Computed values

In₂S₄Zn (Fd3̄m)
functional: DFT-LDA
unit-cell volume (56 atoms): 1156 Å³
volume per atom: 20.64 Å³

ordered PbHg₂S₀.₅Se₂.₅ (P3m1)
functional: r2SCAN+rVV10
unit-cell volume: 375.5 Å³
number of atoms in the cell: 12

BiNa₂SbY (P4/nmm)
functional: DFT (PBEsol)
unit-cell volume (Z = 2): 286.0 Å³

chalcopyrite Sb₂SnZn
functional: r2SCAN meta-GGA
unit-cell volume (Z = 4): 504.8 Å³
volume per atom: 31.55 Å³

Al₃As₂Sb (P3m1)
functional: PET-OMAD-S (machine-learned potential)
unit-cell volume: 149.2 Å³
number of formula units Z: 1
volume per atom: 24.87 Å³

AsCaCdCl (R3̄m)
functional: PET-OMAD-S+D3(BJ) (machine-learned potential)
unit-cell volume (hexagonal axes): 550.0 Å³
number of atoms in the cell: 24

CuLi₇ (Fmmm)
functional: DFT (PBEsol)
unit-cell volume (32 atoms): 544.0 Å³
volume per atom: 17.00 Å³

face-centered cubic Tl
functional: r2SCAN meta-GGA
unit-cell volume (4 atoms): 119.2 Å³